crystal & symmetry & system & theory & remark & result \\
\hline
Ag3BiO3 & I41 & Co on Bi's site, site 8b at 0.1 0.78 0.63 & r²SCAN with HSE06 band edges & further charges may be stable & PL FWHM (300 K, hole capture, initial charge -1) 0.39 eV \\
Sr3AlSb3 & Cmce & Si on Al's site & r²SCAN+rVV10 with HSE06 band edges & - & PL FWHM (300 K, hole capture, initial charge 0) 0.23 eV \\
BaGeSiS4 & P21/m & Ga on Ge's site & r²SCAN+rVV10 with HSE06 band edges & - & full width at half maximum of the emission band at room temperature for electron capture at charge 0 0.51 eV \\
Al$_{2}$MgO$_{4}$ spinel & #227 & vanadium dopant on a Mg site & HSE06 & - & PL FWHM (300 K, hole capture, initial charge 0) 0.82 eV \\